Computed values

r2SCAN+rVV10 gives amorphous Ge46As18Se36 (remark: a learned potential made the glass) a density of 4.78 g/cm³.

r2SCAN+U predicts that CaNiPtO4 (Imma) has a density of 6.82 g/cm³.

r2SCAN gives ordered In0.25Al0.75Sb0.25As0.75 (P3m1, no. 156) a density of 4.363 g/cm³, a mean distance to the nearest neighbour of 2.500 Å, a lattice constant a of 4.166 Å, a lattice constant c of 13.73 Å and a mean distance from the Sb site to its 4 nearest neighbours of 2.659 Å.

r2SCAN+U predicts that Nb2TiO5 (R-3, no. 148) has a density of 5.22 g/cm³ and an energy above competing phases of 32 meV/atom.

PBEsol gives Ba2NiPtS6 (P3m1) a density of 5.532 g/cm³, a mean distance to the nearest neighbour of 2.488 Å, a lattice constant a of 6.520 Å, a lattice constant c of 5.876 Å and a mean distance from the S site to its 2 nearest neighbours of 2.329 Å.

r2SCAN+rVV10 gives CdAg2At4 (I-42m, no. 121) a density of 7.05 g/cm³.

r2SCAN predicts that FeMn2 (Cmcm, no. 63) has a density of 6.77 g/cm³.

r2SCAN+rVV10 gives AgRuS3 (Pca21) a density of 5.98 g/cm³, an energy above competing phases of 161 meV/atom, a cohesive energy of 4.14 eV/atom and a states at Fermi level of 0.47 per eV per atom.